DFT results

We ran r2SCAN on Ba2PaO4 in Pbam, #55 and found that its cell volume (Z = 2) is 261.0 Å³.

When SbNb2VO10 in Pm is calculated with r2SCAN, the cell volume is 184.0 Å³ and the number of atoms in the cell is 14.

When ZnGa2GeO6 in P-3m1 is calculated with BEEF-vdW, the cell volume (Z = 1) is 120.9 Å³ and the volume per atom is 12.09 Å³.

We ran r2SCAN+rVV10 on MoIBr3 in P2_1/m, #11 and found that its cell volume (Z = 4) is 643.2 Å³ and its volume per atom is 32.16 Å³.

We ran r2SCAN+rVV10 on BaMgGa3 in I-4m2, #119 and found that its cell volume (Z = 2) is 233.2 Å³.

When defect chalcopyrite zinc thiogallate is calculated with optB88-vdW, the cell volume is 296.4 Å³ and the number of formula units Z is 2.

When AlF3 (aluminium fluoride) in Pm-3m, #221 is calculated with PET-OMat-S (machine-learned potential), the cell volume is 48.17 Å³ and the number of atoms in the cell is 4.

When Rh2SbTe6 in P-31m, #162 is calculated with r2SCAN, the cell volume is 245.3 Å³ and the number of formula units Z is 1.

We ran PET-OMat-S (machine-learned potential) on TiAg2Al in Fm-3m, #225 and found that its cell volume (16 atoms) is 267.8 Å³.

We ran r2SCAN on Co2PdSn4 in R-3m, #166 and found that its cell volume (hexagonal axes, Z = 3) is 394.6 Å³ and its volume per atom is 18.79 Å³.

When Pt4P in R-3m, #166 is calculated with r2SCAN, the cell volume (hexagonal axes, Z = 6) is 473.4 Å³.

We ran PET-OMAD-S (machine-learned potential) on SrCaSnGeSe4 in P2/m, #10 and found that its cell volume is 210.4 Å³ and its number of atoms in the cell is 8.

We ran r2SCAN on KCuNiO3 in P4122 and found that its cell volume (24 atoms) is 329.0 Å³ and its volume per atom is 13.71 Å³.

We ran SevenNet-0 (machine-learned potential) on BeAl in P-6m2, #187 and found that its cell volume (Z = 1) is 25.46 Å³ and its volume per atom is 12.73 Å³.

When HfRhAu2 in P4/mmm, #123 is calculated with r2SCAN, the cell volume is 67.82 Å³, the number of formula units Z is 1 and the volume per atom is 16.95 Å³.

We ran HSE06 on AgAuCuSbSe4 in I-4 and found that its cell volume is 414.1 Å³ and its number of atoms in the cell is 16.

We ran HISS+SOC on Sr3V2O8 in R-3m and found that its cell volume (hexagonal axes, 39 atoms) is 542.2 Å³.

When CdAlSbSe in R3m, #160 is calculated with r2SCAN, the cell volume (hexagonal axes, 12 atoms) is 348.0 Å³.

When MnFe2PtCo2 in P4mm, #99 is calculated with PBEsol (remark: doubtful), the cell volume is 71.73 Å³ and the number of formula units Z is 1.

We ran r2SCAN on NbVRu2 in P4/mmm, #123 and found that its cell volume (Z = 1) is 58.47 Å³ and its volume per atom is 14.62 Å³.

We ran LDA on In3Se4 in Fd-3m, #227 and found that its cell volume is 1496 Å³ and its number of atoms in the cell is 56.

We ran PBEsol on Cd4N3 in I4/mmm, #139 and found that its cell volume (Z = 2) is 204.1 Å³.

When Pb7CrZr8O24 in P1, #1 is calculated with B3LYP, the cell volume is 602.0 Å³, the number of formula units Z is 1 and the volume per atom is 15.05 Å³.

We ran PET-OMat-S (machine-learned potential) on HgInPS in R3m, #160 and found that its cell volume (hexagonal axes, 12 atoms) is 320.2 Å³ and its volume per atom is 26.68 Å³.